Calculated properties

formula & space group & case & method & remark & result \\
\hline
La4Ir6O19 & I23 & - & r²SCAN & - & electrons per atom (filled shells, O 2p) 4.8; band centre from the valence band top (filled shells, O 2p) -4.24 eV \\
bilayer with MoSi₂N₄ on top of Bi₂Te₃ & - & - & HSE06 with r2SCAN's spin-orbit shift & - & theoretical upper sheet's gap 2.40 eV \\
DyCl₃ (dysprosium chloride) & Cmcm, no. 63 & - & HSE06 & 4f levels left out & theoretical layer band gap 5.19 eV \\
Tm2Si2O7 & C2/m & at 300 K & r²SCAN & - & frequency below which heat is carried in 100 nm grains (50%) 82 cm-1; frequency below which heat is carried in 100 nm grains (90%) 331 cm-1 \\